Computed values

crystal  space group  functional  result
AgIn3  P4/mmm, #123  r2SCAN  volume of the unit cell 92.89 Å³; number of atoms in the cell 4; volume per atom 23.22 Å³
Pb2HfTiO6  P4mm, #99  SevenNet-0 (machine-learned potential)  conventional cell volume 138.8 Å³; number of formula units Z 1
RbAuBr3  C2/m, #12  r²SCAN+rVV10  unit cell volume (20 atoms) 648.4 Å³
Sc3InN4  Pmmm, #47  PET-OMat-S+D3(BJ) (machine-learned potential)  unit cell volume 92.80 Å³; number of atoms in the cell 8
GaInAsSb  P3m1, #156  PET-MAD-S 1.6 (machine-learned potential)  volume of the unit cell 344.3 Å³; number of formula units Z 3
MgZn2-type ScRe2  -  PBE  volume of the conventional unit cell 208.3 Å³; number of atoms in the cell 12; volume per atom 17.36 Å³
CsH2S3  P1, #1  r²SCAN+rVV10  unit cell volume (Z = 2) 305.9 Å³
YHBr2  P63/mmc  PET-OMAD-S+D3(BJ) (machine-learned potential)  unit-cell volume 163.3 Å³; number of atoms in the cell 8
cubic Laves phase LaPt2  -  PET-OMat (a learned potential that was trained on PBE), at its own relaxed structure and not DFT's  cell volume V (Z = 8) 485.5 Å³
ZnMnO3  R-3, #148  r2SCAN  unit cell volume (hexagonal axes, Z = 6) 291.6 Å³
Sr5N2Se2  C2/m, #12  PET-OMat-S (machine-learned potential)  volume of the unit cell 486.8 Å³; number of formula units Z 2
In4GaAs3Bi2  Imm2, #44  PBEsol  cell volume 496.3 Å³; number of formula units Z 2
Mn2Fe7  P-3m1, #164  r2SCAN  cell volume 112.6 Å³; number of formula units Z 1; volume per atom 12.51 Å³
Y3IrCuNiAl3  P-62m, #189  PBEsol  cell volume (Z = 2) 332.8 Å³
TiTaGe2  Amm2  PBE  conventional cell volume (8 atoms) 133.6 Å³
ScInGaAlO6  R3, #146  PBE  volume of the unit cell (hexagonal axes, Z = 3) 324.0 Å³